Simulation summary

* trigonal BAlAsBi (P3m1, No. 156): PBEsol unit-cell volume (Z = 1) 87.00 Å³, volume per atom 21.75 Å³
* monoclinic Mg3Sc2SiO8 (Cm, No. 8): HSE06 unit-cell volume (28 atoms) 305.2 Å³, volume per atom 10.90 Å³
* LiLa2Se3 (P-3m1): r2SCAN+rVV10 unit-cell volume (Z = 1) 158.3 Å³
* rhombohedral SrCdF4 (R-3m, No. 166): PBE unit-cell volume (hexagonal axes, 18 atoms) 274.8 Å³
* orthorhombic NpRuGa2 (Cmcm, No. 63): r2SCAN unit-cell volume 291.4 Å³, number of atoms in the cell 16
* 3R-WS2: r2SCAN+rVV10 unit-cell volume (hexagonal axes) 163.1 Å³, number of formula units Z 3, volume per atom 18.12 Å³
* orthorhombic LaRu2Al10 (Cmcm, No. 63): r2SCAN unit-cell volume 859.6 Å³, number of atoms in the cell 52, volume per atom 16.53 Å³
* Lu2Mn3Fe (R-3m): SevenNet-0 (machine-learned potential) unit-cell volume (hexagonal axes) 269.8 Å³, number of atoms in the cell 18
* Sr3Mg3Ag2 (Pnma): r2SCAN unit-cell volume 984.6 Å³, number of formula units Z 4
* CoNiSn (F-43m): PET-OMat-S (machine-learned potential) (remark: not the ground state) unit-cell volume (Z = 4) 191.7 Å³, volume per atom 15.98 Å³
* Li2GeTe3 (Imm2): r2SCAN+rVV10 unit-cell volume 356.8 Å³, number of atoms in the cell 12
* monoclinic Rh2GeSb (P21/c, No. 14): r2SCAN unit-cell volume 269.8 Å³, number of atoms in the cell 16, volume per atom 16.86 Å³
* hexagonal NbC (P63/mmc, No. 194): PBEsol unit-cell volume 89.85 Å³, number of atoms in the cell 8
* fcc In: PET-MAD-S 1.6 (machine-learned potential) unit-cell volume 104.0 Å³, number of atoms in the cell 4
* cubic SnS2 (Fd-3m, No. 227): optB88-vdW unit-cell volume 1148 Å³, number of atoms in the cell 48
* monoclinic Ba2BiTaO6: PBEsol unit-cell volume 313.3 Å³, number of formula units Z 2